With hybrid DFT (HSE06), we obtain for an O-on-F substitution (OF) in cubic CaF$_2$ an emission FWHM at 300 K for electron capture in charge state 0 of 0.83 eV.
Calculations on a Sr vacancy (VSr) in ferroelectric Ta$_2$Bi$_2$SrO$_9$ with r2SCAN with HSE06 band edges (remark: further charges may be stable) yield an emission FWHM at 300 K for electron capture in charge state -1 of 0.70 eV.
With r2SCAN+rVV10 with HSE06 band edges, we obtain for a Se vacancy (VSe) in 3R-MoSe$_2$ (3a site at (0, 0, 0.42)) a FWHM at 300 K of the luminescence from hole capture by a centre of charge -1 of 0.16 eV.
With r2SCAN with HSE06 band edges, we obtain for a B vacancy (VB) in YBO$_2$Se [#36] (remark: further charges may be stable) a FWHM at 300 K of the luminescence from hole capture by a centre of charge -3 of 0.52 eV.
Calculations on a Se vacancy (VSe) in Sr$_2$Ge$_2$Se$_5$ [#14] (Wyckoff position 4e at (0.1, 0.09, 0.94)) with r2SCAN+rVV10 with HSE06 band edges (remark: further charges may be stable) yield a FWHM at 300 K of the luminescence from hole capture by a centre of charge -2 of 0.34 eV.
Calculations on N on O's site in C7H7LiO4 [P21/c] (site 4e at 0.24 0.05 0.25) with r2SCAN+rVV10 with HSE06 band edges yield a FWHM at 300 K of the luminescence from hole capture by a centre of charge -1 of 0.67 eV.
With r2SCAN with HSE06 band edges, we obtain for an O vacancy (VO) in orthorhombic CaGe$_2$O$_5$ (4f position, fractional coordinates 0, 0.5, 0.29) (remark: further charges may be stable) a FWHM at 300 K of the luminescence from hole capture by a centre of charge 0 of 0.75 eV.
With r2SCAN with HSE06 band edges, we obtain for a La-on-Ca substitution (LaCa) in calcium tantalum oxide Ca$_2$Ta$_2$O$_7$ [#12] a FWHM at 300 K of the luminescence from hole capture by a centre of charge 0 of 0.71 eV.